β-NaFeO2-type LiInS2, hole transport by HSE06 with spin–orbit coupling → S at carrier concentration 1e+18 cm⁻³ and T = 900 K 754 μV/K, S at carrier concentration 1e+19 cm⁻³ and T = 900 K 556 μV/K, S at carrier concentration 1e+20 cm⁻³ and T = 900 K 359 μV/K, S at carrier concentration 1e+21 cm⁻³ and T = 900 K 173 μV/K
BaSi7N10 [Pc, monoclinic], hole transport by r2SCAN with spin–orbit coupling → S at carrier concentration 1e+18 cm⁻³ and T = 900 K 768 μV/K, S at carrier concentration 1e+19 cm⁻³ and T = 900 K 569 μV/K, S at carrier concentration 1e+20 cm⁻³ and T = 900 K 371 μV/K, S at carrier concentration 1e+21 cm⁻³ and T = 900 K 174 μV/K